Simulation summary

* Li₉Mn₇O₁₆ (P-1, triclinic): r²SCAN+U (remark: the magnetic order is undecided) magnetic moment 4.00 μB/formula unit
* CeAm2O4 (Pbam): r²SCAN+U net magnetic moment 14.0 μB per formula unit
* HoThAsSe (P4/mmm, tetragonal): r2SCAN (remark: 4f moments left out) magnetic moment 0.00 μB per formula unit
* Sc₄In₂O (I4/mmm, tetragonal): r2SCAN M_tot per f.u. 0.00 Bohr magnetons
* NaCu2Ge2 (I4/mmm): r2SCAN magnetic moment 0.00 μB per formula unit
* Mo₃Re₂C₄ (R3m, rhombohedral): r2SCAN total magnetic moment 0.00 μB/formula unit
* HfMoSe₃Te (Pm, monoclinic): r²SCAN+rVV10 (remark: another spin order may be lower) magnetic moment 2.05 μB/formula unit
* NaSrMg (Imma, orthorhombic): r2SCAN total magnetic moment 0.00 μB/formula unit
* HfRe₂BC (Cmcm, orthorhombic): PBE total spin moment 0.00 μB per formula unit
* Ir₃Ni₄ (Imm2, orthorhombic): HSE06 (remark: another spin order may be lower) net moment per formula unit 4.62 μB
* Ce₄PSe₃ (Cmmm, orthorhombic): r²SCAN+rVV10 magnetic moment 0.00 μB per formula unit
* Ca₅Si₂N₆ (C2/m, monoclinic): r2SCAN total magnetic moment 0.00 μB per formula unit
* YFe₂Co (R-3m, rhombohedral): r2SCAN total magnetic moment per formula unit 5.94 μB
* TiFeBe₄ (F-43m, cubic): r2SCAN total magnetic moment per formula unit 0.00 μB
* Ti₂AgCd (P4/mmm, tetragonal): optB86b-vdW (remark: the magnetic order is undecided) net moment 0.23 μB/formula unit
* SnCrO2F2 (C2/c): PBE+U M_tot per f.u. 0.00 Bohr magnetons
* Y₂NbS₅ (Pnma, orthorhombic): r²SCAN+rVV10 magnetic moment per formula unit 1.00 μB
* Al(SO₄)F (Pnna, orthorhombic): HSE06 total spin moment 0.00 μB/formula unit
* Tm₄N₃S (R-3m, rhombohedral): HSE06 (remark: 4f moments left out) magnetic moment per formula unit 0.00 μB
* MnFePtNi (Pmmm, orthorhombic): PBEsol magnetic moment 0.00 μB/formula unit
* LiAg14In (Amm2): r2SCAN total spin moment per formula unit 0.00 μB
* MgOsSi (P4/nmm): PBE total spin moment 0.00 μB per formula unit
* Li₂NiSi₃ (R-3m, rhombohedral): r2SCAN total magnetic moment per formula unit 0.00 μB
* Li₃Mg₂TaO₆ (Fddd, orthorhombic): r²SCANh net magnetic moment 0.00 μB per formula unit